First-principles data

At the r2SCAN+DMFT at 600 K, paramagnetic level, MnSrN2 in I-42d (double counting: following, bands: r2scan, kelvin: 600) shows an energy gap from paramagnetic DMFT of 0.0 eV, a long-lived local magnetic moment (DMFT) of 1.78 μB and a DMFT instantaneous local magnetic moment of 2.51 μB.

At the HSE06 level, TaCu2RbSe4 in Ama2 shows an ε_∞ of 5.12, a n of 2.26, a birefringence Δn of 0.189, a reflectivity below the band gap of 0.150 and an electronic polarizability α_e of 28.7 Å³ per formula unit.

At the r2SCAN+rVV10 level, Ag2Al2Te3Se in C2 (at 300 K) shows a third- to second-order force ratio F_3/F_2 in percent at classical thermal displacements of 22, a four-phonon share of heat-carrying phonon scattering in per cent of 25 and a percent of lattice heat conduction due to interband phonon tunneling of 8.

According to r2SCAN with HSE06 band edges, zirconium incorporated on the samarium sublattice (Zr_Sm) in SmOF (samarium oxyfluoride) in R-3m has a zero-phonon transition energy for hole capture by the q = 0 defect of 5.31 eV, a relaxation energy E_rel (hole capture, initial charge 0) of 1.20 eV, a mean phonon energy of the q → q + 1 hole-capture transition with q = 0 of 59 meV, a lower bound on the Huang–Rhys factor S for hole capture in charge state 0 of 20.2, a classical energy barrier for hole capture by multiphonon emission at charge 0 of 3.53 eV and a PL peak position for radiative hole capture by the 0 charge state of 4.12 eV.

At the r2SCAN level, SnPt7Ge2 in I4/mmm (remark: metallic, and in good metals electrons carry most of the heat) shows a Pugh's ratio B/G of 3.59, a longitudinal acoustic velocity of 4.17 km/s, a transverse wave speed c_T of 1.88 km/s, an average sound velocity of 2.12 km/s, a θ_D of 248 K and a lower limit of lattice thermal conductivity of 0.68 W/(m·K).

At the r2SCAN level, SnMgLiNa in F-43m shows a D(E_F) with spin-orbit interaction of 0.008 per eV per atom.

At the r2SCAN level, InPt2Zr2Sb in I-42d shows an ε_∞ of 16.3, an ionic dielectric constant of 4.12, a n of 4.04, a birefringence Δn of 0.007, a reflectivity below the band gap of 0.364 and an electronic polarizability α_e of 25.9 Å³ per formula unit.

At the HSE06 level, SnPb7S8 in Fm-3m shows an enthalpy of formation of -0.5 eV per atom.

At the G0W0 from HSE06 level, TiV2O4 in Imma (start: HSE06) shows a G0W0 quasiparticle band gap with an HSE06 starting point of 2.01 eV, a G0W0/HSE06 lowest spin-allowed direct bandgap of 2.01 eV, a spin splitting of the conduction band edge (HSE06+G0W0) of 0.09 eV and an energy separation between spin-up and spin-down valence band maxima from one-shot GW on HSE06 of 0.09 eV.

At the r2SCAN+rVV10 level, ZrMgSe3 in P2_1/m shows an atomic volume of 24 A^3/atom.

At the HSE06 level, the (110) surface of Al2Se3 (aluminum selenide) in Imm2 (film thickness 18.1 Å) shows a calculated E_g of 3.0 eV. In experiments on bulk Al2Se3 (wurtzite, P63mc), the band gap is 3.1 eV (298 K).

According to PET-MAD-S 1.6 (machine-learned potential), Pb4SSe2Te in Cccm has an isotropic shear modulus μ (Hill approximation) of 21.83 GPa, an E_VRH of 56.60 GPa, a highest zone-center phonon frequency of the computed cell of 161.7 cm-1, a relative energy E_rel (reference: I-4m2 ordering) of -7.963 meV per atom, a VRH Poisson's ratio of 0.297 and an aggregate compressional wave velocity V_P of 3.101 km/s.

According to r2SCAN, AgRh5Y2B2 in P4/mbm has an enthalpy of formation of -0.7 eV per atom.

According to r2SCAN, Sc5AuIn4 in P4/mmm has a shear elastic modulus of 31.6 GPa, a Young's modulus E of 83.2 GPa, a Poisson's ratio (μ) of 0.31, a D_calc of 6.70 g/cm³, a bulk modulus −V(∂P/∂V) of 74.3 GPa and a universal anisotropic index of 3.4.

At the PBEsol level, Cu7Si in Fm-3m (uniaxial [110] strain of -0.5%) shows a minimum optical phonon frequency ω_min at the Γ point (imaginary modes negative) of 87.07 cm-1.

According to r2SCAN, RbV5S8 in Cm has an average vibrational frequency of the rubidium atoms of 81 cm-1, an average vibrational frequency of the vanadium atoms of 211 cm-1 and an average vibrational frequency of the sulfur atoms of 262 cm-1.

According to r2SCAN, Rh4MnMg3 in Pmmm has an elastic tensor component C44 of 53.4 GPa, an elastic tensor component C55 of 88.5 GPa and an elastic tensor component C66 of 89.9 GPa.

At the r2SCAN level, PtCoV2 in P4/mmm shows a D(E_F) of 0.80 per eV per atom.

At the r2SCAN+rVV10 level, a-Ge5Te45S50 (remark: a learned potential made the glass; this method failed its lab check; its conductivities tend to be low) shows an AF thermal conductivity at 100 K of 0.133 W/(m·K), an AF thermal conductivity at 150 K of 0.140 W/(m·K), an AF thermal conductivity at 200 K of 0.143 W/(m·K), an AF thermal conductivity at 250 K of 0.144 W/(m·K), an AF thermal conductivity at 400 K of 0.146 W/(m·K) and an AF thermal conductivity at 500 K of 0.146 W/(m·K).

According to r2SCAN+rVV10, Na3P(0001) (P6_3/mmc) covered by CaMg2As2(0001) (P-3m1) has a work of separation per unit area of 0.672 J/m2, a minimum interfacial distance of 2.78 Å and a dipole potential step across the interface of 1.36 eV.

At the r2SCAN level, Ag3PtY4 in Pmm2 shows a bulk modulus of 76 GPa.

According to r2SCAN, MgAg2GeS4 in Pc (temperature: 300) has a r2SCAN Boltzmann-transport lattice thermal conductivity κ_l along the best-conducting direction at 300 K of 0.63 W/(m·K), a lattice contribution to the thermal conductivity at 300 K (directional average, single isotope per element, r2SCAN + BTE) of 0.60 W/(m·K), a r2SCAN BTE 4ph share of heat-carrying phonon scattering at T = 300 K of 24.0 %, a phonon mean-free-path at a normalised accumulated thermal conductivity of 0.5 at 300 K (Peierls–Boltzmann equation, r²SCAN) of 17.8 nm, an a-axis lattice thermal conductivity at 300 K (r2SCAN, phonon BTE) of 0.59 W/(m·K) and a κ_lat,b (300 K, BTE, r2SCAN) of 0.57 W/(m·K).

According to TM, CuSc4SeS2 in P2/m has a density of states within about 0.2 eV of the Fermi energy of 0.597 states/eV per atom.

At the HSE06 level, the yttrium 3d5/2 core state in Y4Ba3O9 in R32 shows an electron binding energy with the valence band edge E_v taken as zero of 152.70 eV.